Calculated properties

We ran SCAN on Pb$_{4}$CdSeTe$_{4}$ [I4/mmm, no. 139] and found that its computed VBM–CBM gap is 0.5 eV.